DFT results

| Crystal | Symmetry | Theory | Result |
|---|---|---|---|
| BaZnPF | P4/nmm | DFT (r2SCAN) | volume of the conventional unit cell (Z = 2) 163.0 Å³ |
| Ga5InBa4Si2 | Imm2, no. 44 | PET-OMat-S (machine-learned potential) | unit cell volume 705.3 Å³; number of formula units Z 2; volume per atom 29.39 Å³ |
| SnGaMg4 | P4/mmm, no. 123 | vdW-DF2 | unit cell volume (Z = 1) 156.8 Å³ |
| TiOF | P4/mmm, no. 123 | r2SCAN+rVV10 | unit cell volume 31.86 Å³; number of atoms in the cell 3; volume per atom 10.62 Å³ |